First-principles data

Within r2SCAN+rVV10, Ra2AsBr in R-3m is found to have a hole mass (in the ab plane) of 4.2 m_e and a hole mass (along c) of 14 m_e.

Na14Mg2S9 in P-3 was studied in r2SCAN, where its hole mass (in the ab plane) equals 4.5 m_e and its hole mass (along c) equals 15 m_e.

Within r2SCAN, Na2BiSbO4 in C2 is found to have a hole mass (at 4° from c) of 0.56 m_e, a hole mass (at 4° from the normal to the bc plane) of 2.4 m_e and a hole mass (along b) of 2.5 m_e.

AmAt2·2H2O in C2/c was studied in r2SCAN, where its hole mass (at 3° from c) equals 35 m_e.

Within r2SCAN+U, MnTaVO6 in P-31c is found to have a hole mass (in the ab plane) of 2.6 m_e and a hole mass (along c) of 6.3 m_e.

Cs2Tl2IrO4 in C2/m was studied in r2SCAN+rVV10, where its hole mass (at 7° from c) equals 0.95 m_e, its hole mass (at 7° from the normal to the bc plane) equals 3.3 m_e and its hole mass (along b) equals 4.4 m_e.

KNpTiO5 in C2/c was studied in r2SCAN, where its hole mass (at 10° from the normal to the bc plane) equals 3.5 m_e, its hole mass (along b) equals 9.7 m_e and its hole mass (at 10° from c) equals 12 m_e.

AgMgPO4 in I-4 was studied in r2SCAN, where its hole mass (in the ab plane) equals 11 m_e and its hole mass (along c) equals 5.5 m_e.

Within r2SCAN, La(OH)2I in P21/m is found to have a hole mass (along a) of 0.74 m_e, a hole mass (along b) of 1.3 m_e and a hole mass (normal to the ab plane) of 17 m_e.

Within r2SCAN, NaBeN in Cmce is found to have a hole mass (along b) of 1.4 m_e and a hole mass (along c) of 1.5 m_e.

Zn2Sn2SbP3 in C2 was studied in r2SCAN+rVV10, where its hole mass (at 19° from a) equals 0.14 m_e, its hole mass (along b) equals 0.39 m_e and its hole mass (at 19° from the normal to the ab plane) equals 1.6 m_e.

Within r2SCAN, Ba6Ca2Ru3TaO18 in Cm is found to have a hole mass (along b) of 3.6 m_e.

Rb2NpBr4Cl2 in C2/m was studied in r2SCAN+rVV10, where its hole mass (along c) equals 2.5 m_e, its hole mass (along b) equals 5.0 m_e and its hole mass (normal to the bc plane) equals 21 m_e.

Within r2SCAN+U, Na4FeIn3O8 in R-3m is found to have a hole mass (in the ab plane) of 2.0 m_e and a hole mass (along c) of 17 m_e.

Within r2SCAN+rVV10, KSrYCl6 in P-31c is found to have a hole mass (in the ab plane) of 15 m_e and a hole mass (along c) of 2.2 m_e.

Within r2SCAN, Sm3TaO7 in Cmcm is found to have a hole mass (along a) of 0.98 m_e, a hole mass (along b) of 3.1 m_e and a hole mass (along c) of 3.5 m_e.

SrCaTe2 in R-3m was studied in r2SCAN+rVV10, where its hole mass (in the ab plane) equals 0.64 m_e and its hole mass (along c) equals 0.61 m_e.

Within r2SCAN+rVV10, C13H9Cl2NO3S in P-1 is found to have a hole mass (at 4° from b) of 9.0 m_e and a hole mass (along a) of 12 m_e.

C14H6Ag2N2NiO10 in P-1 was studied in r2SCAN+rVV10, where its hole mass (at 5° from c) equals 1.7 m_e, its hole mass (at 16° from [1−10]) equals 8.5 m_e and its hole mass (at 18° from [110]) equals 42 m_e.

Na2Pb(CO3)2 in R-3 was studied in r2SCAN, where its hole mass (in the ab plane) equals 5.1 m_e and its hole mass (along c) equals 7.5 m_e.

RbKSr2Bi2 in P4mm was studied in r2SCAN+rVV10, where its hole mass (in the ab plane) equals 3.5 m_e and its hole mass (along c) equals 5.8 m_e.

CsHg2VBr8 in P-1 was studied in r2SCAN+rVV10, where its hole mass (at 20° from [10−1]) equals 5.2 m_e, its hole mass (at 20° from b) equals 6.2 m_e and its hole mass (at 16° from [1−11]) equals 18 m_e.

Within r2SCAN+rVV10, C14H14Sn in P-1 is found to have a hole mass (at 9° from a) of 1.9 m_e, a hole mass (at 10° from b) of 4.3 m_e and a hole mass (at 7° from the normal to the ab plane) of 8.5 m_e.

Within r2SCAN+rVV10, C18H18Cl2F4N2Pd in P-1 is found to have a hole mass (at 11° from [110]) of 20 m_e.

CsInSnI4 in I4mm was studied in r2SCAN+rVV10, where its hole mass (in the ab plane) equals 0.085 m_e and its hole mass (along c) equals 41 m_e.

Within r2SCAN, NaThON in R-3m is found to have a hole mass (in the ab plane) of 0.80 m_e.

K2Ba2O3 in C2/m was studied in r2SCAN+rVV10, where its hole mass (along b) equals 1.7 m_e and its hole mass (along a) equals 2.7 m_e.

Within r2SCAN, K5La4Si4O16F in I-4 is found to have a hole mass (in the ab plane) of 20 m_e and a hole mass (along c) of 5.7 m_e.

CsPuSnSe3 in P21/m was studied in r2SCAN+rVV10, where its hole mass (along b) equals 0.40 m_e, its hole mass (at 11° from a) equals 16 m_e and its hole mass (at 11° from the normal to the ab plane) equals 46 m_e.

Within r2SCAN, Tl2Ti2O7 in C2/m is found to have a hole mass (at 3° from [10−1]) of 0.77 m_e, a hole mass (along b) of 3.7 m_e and a hole mass (at 10° from [101]) of 7.6 m_e.

Within r2SCAN, CaHg2CdF8 in I-4m2 is found to have a hole mass (in the ab plane) of 3.6 m_e and a hole mass (along c) of 7.2 m_e.

Within r2SCAN, orthorhombic barium digermanide is found to have a hole mass (along a) of 0.32 m_e, a hole mass (along c) of 0.74 m_e and a hole mass (along b) of 0.83 m_e.